DFT results

optB88-vdW gives otavite (CdCO$_3$) a conventional cell volume (hexagonal axes) of 353.2 Å³ and a number of atoms in the cell of 30.
PBEsol predicts that trigonal Ag1 Au1 Pd2 Sn2 [P$\bar{3}$m1, trigonal] has a cell volume V (6 atoms) of 105.6 Å³.
r2SCAN gives orthorhombic P2 Zr1 [Pnma, orthorhombic] a volume of the unit cell of 202.2 Å³, a number of formula units Z of 4 and a volume per atom of 16.85 Å³.
PBE+D3(BJ) gives BiBr [C2/m] a volume of the unit cell of 550.7 Å³ and a number of atoms in the cell of 16.
HSEsol gives TaIBr4 [P-1] a cell volume of 421.3 Å³ and a number of formula units Z of 2.
r2SCAN predicts that tetragonal Au1 Nb2 Sb2 Si2 [P$\bar{4}$m2, tetragonal] has a conventional cell volume of 137.6 Å³ and a number of formula units Z of 1.
HSE06 gives W2Nb2V3CrC6 [Pm] a unit cell volume (14 atoms) of 145.9 Å³.
r2SCAN predicts that tetragonal Ag1 B2 C1 Ni1 Y1 [I$\bar{4}$m2, tetragonal] has a unit cell volume (Z = 2) of 146.7 Å³.
PBEsol gives monoclinic Au1 Hg1 Ni10 [C2/m, monoclinic] a unit-cell volume of 280.1 Å³ and a number of formula units Z of 2.
r2SCAN predicts that monoclinic As3 B2 Ga1 In1 Sb1 [Cm, monoclinic] has a cell volume V (Z = 2) of 324.4 Å³.
r2SCAN gives inverse Heusler Cr$_2$CoGa a volume of the conventional unit cell of 202.7 Å³, a number of atoms in the cell of 16 and a volume per atom of 12.67 Å³.
r²SCAN+SOC predicts that orthorhombic N4 Ti3 Zr1 [Cmmm, orthorhombic] has a volume of the unit cell of 162.7 Å³ and a number of formula units Z of 2.
SevenNet-l3i5 (machine-learned potential) gives orthorhombic P3 S1 Sc4 [Cmmm, orthorhombic] a volume of the conventional unit cell (Z = 2) of 297.2 Å³.
revTPSS predicts that Pd has a unit cell volume of 58.36 Å³ and a number of atoms in the cell of 4.
r2SCAN predicts that orthorhombic Cd3 Mg2 S5 [Imm2, orthorhombic] has a conventional cell volume of 485.1 Å³ and a number of atoms in the cell of 20.
MACE-MPA-0+D3(BJ) (machine-learned potential) predicts that orthorhombic Al2 Hf1 O6 Sr1 [Imm2, orthorhombic] has a unit-cell volume (20 atoms) of 207.5 Å³.
r2SCAN gives monoclinic Co2 Na3 Ni1 O6 [C2/m, monoclinic] a volume of the unit cell of 226.3 Å³ and a number of atoms in the cell of 24.
SevenNet-l3i5 (machine-learned potential) predicts that monoclinic Al2 As2 Ga1 In1 Sb2 [Pm, monoclinic] has a unit-cell volume of 451.6 Å³, a number of atoms in the cell of 16 and a volume per atom of 28.23 Å³.
MACE-MPA-0 (machine-learned potential) predicts that K2ScSbTe3S [Pm] has a cell volume (8 atoms) of 258.7 Å³.
r²SCAN+rVV10 gives monoclinic Cr1 P2 Rb1 S2 Se5 [C2, monoclinic] a unit cell volume (Z = 2) of 582.1 Å³.
r2SCAN gives Rh3Co4Ni [Pmm2] a unit-cell volume of 97.15 Å³, a number of atoms in the cell of 8 and a volume per atom of 12.14 Å³.
PET-MAD-S 1.6 (machine-learned potential) predicts that scheelite-type BaWO$_4$ has a conventional cell volume of 403.5 Å³ and a number of atoms in the cell of 24.
PBE predicts that rock-salt ScN [Fm-3m] has a unit cell volume (8 atoms) of 92.22 Å³.
PBEsol predicts that cubic Ba2 O6 Sr1 W1 [Fm$\bar{3}$m, cubic] has a cell volume (Z = 4) of 630.7 Å³ and a volume per atom of 15.77 Å³.
r²SCAN+rVV10 gives rhombohedral In1 P1 Se3 Zn3 [R3m, rhombohedral] a cell volume V (hexagonal axes) of 559.4 Å³ and a number of formula units Z of 3.
EAM (force field) predicts that cubic Ag3 Pt1 [Pm$\bar{3}$m, cubic] has a unit cell volume (Z = 1) of 63.72 Å³.
r2SCAN gives Ca3LaMg8 [R3m] a unit-cell volume (hexagonal axes, 36 atoms) of 1020 Å³ and a volume per atom of 28.33 Å³.
PET-OMat-S (machine-learned potential) gives orthorhombic Ni2 Sb1 Sn1 [Amm2, orthorhombic] a conventional cell volume of 134.4 Å³, a number of atoms in the cell of 8 and a volume per atom of 16.80 Å³.
PBEsol gives tetragonal Cu1 Nb2 Ru1 [I4/mmm, tetragonal] a cell volume V of 119.3 Å³ and a number of atoms in the cell of 8.
MACE-MPA-0 (machine-learned potential) gives tetragonal Al1 Ca2 O6 Ta1 [P4/mmm, tetragonal] a volume of the unit cell (Z = 1) of 119.1 Å³.
r²SCAN+U gives tetragonal Cs1 Fe2 O4 [I$\bar{4}$, tetragonal] a conventional cell volume of 268.8 Å³, a number of formula units Z of 2 and a volume per atom of 19.20 Å³.
PBE gives cubic Li [Im$\bar{3}$m, cubic] a unit-cell volume (2 atoms) of 40.67 Å³.